Simulation summary

Crystal	Symmetry	Theory	Result	measured
Cs2ZrSe3	Cmcm	r2SCAN meta-GGA	mass per unit volume 4.32 g/cm³; cohesive energy 4.08 eV per atom	-
TiCu4S4	I-42m, tetragonal	r2SCAN+rVV10	mass per unit volume 4.68 g/cm³; signed distance to the hull of all other phases (positive above) -39 meV per atom; cohesive energy 4.47 eV per atom	-
CaZnSi2	Cmcm	DFT-LDA	mass per unit volume 3.77 g/cm³; density of states at the Fermi level 0.26 per eV per atom	-
ZrPbCsF7	Cmcm, orthorhombic	r2SCAN meta-GGA	mass per unit volume 4.92 g/cm³; signed distance to the hull of all other phases (positive above) 14 meV per atom; cohesive energy 4.98 eV per atom	-
PaScBa2O6	I4/m, tetragonal	r2SCAN meta-GGA	mass per unit volume 6.88 g/cm³; signed distance to the hull of all other phases (positive above) -63 meV per atom; cohesive energy 6.80 eV per atom	-
GaAlP2	P-4m2	r2SCAN meta-GGA	mass per unit volume 3.22 g/cm³; signed distance to the hull of all other phases (positive above) 4 meV per atom; cohesive energy 3.93 eV per atom	-
IrBa3Si3N3	P63/m, hexagonal	DFT-LDA	mass per unit volume 4.75 g/cm³; density of states at the Fermi level 0.12 per eV per atom	-
Li3NaGe2	P63/mmc, hexagonal	r2SCAN meta-GGA	mass per unit volume 2.78 g/cm³; signed distance to the hull of all other phases (positive above) 64 meV per atom; cohesive energy 2.55 eV per atom; density of states at the Fermi level 0.27 per eV per atom	-
NbAgO3	Pmc21, orthorhombic	r2SCAN meta-GGA	mass per unit volume 6.70 g/cm³; cohesive energy 5.64 eV per atom	NbAgO3 (perovskite type): density 6.782 g/cm³ (X-ray cell volume)
BaZrB2O6	R-3c, rhombohedral	r2SCAN meta-GGA	mass per unit volume 4.37 g/cm³; signed distance to the hull of all other phases (positive above) -30 meV per atom; cohesive energy 6.89 eV per atom	-
PtFe3	P4/mmm, tetragonal	r2SCAN meta-GGA	mass per unit volume 11.51 g/cm³; signed distance to the hull of all other phases (positive above) 32 meV per atom; cohesive energy 5.09 eV per atom; density of states at the Fermi level 0.55 per eV per atom	-
Sn3FeKO8	Cm, monoclinic	r2SCAN+U	mass per unit volume 5.59 g/cm³; signed distance to the hull of all other phases (positive above) 9 meV per atom	-
VNa3O4	P-43n, cubic	r2SCAN meta-GGA	mass per unit volume 2.77 g/cm³; cohesive energy 4.70 eV per atom	VNa3O4 (cubic): density 2.722 g/cm³
NaBe2BO3F2	P321, trigonal	r2SCAN meta-GGA	mass per unit volume 2.26 g/cm³; signed distance to the hull of all other phases (positive above) 56 meV per atom; cohesive energy 5.73 eV per atom	-
MnCl	C2/m, monoclinic	r2SCAN meta-GGA	mass per unit volume 3.43 g/cm³; cohesive energy 3.23 eV per atom	-
LiCl	P63mc, hexagonal	r2SCAN meta-GGA	mass per unit volume 1.72 g/cm³; signed distance to the hull of all other phases (positive above) -2016 meV per atom; cohesive energy 3.51 eV per atom	LiCl (Fm-3m): cohesive energy 689.66 kJ/mol (standard enthalpy of atomisation at 298 K); LiCl (rock-salt, Fm-3m): density 2.07 g/cm³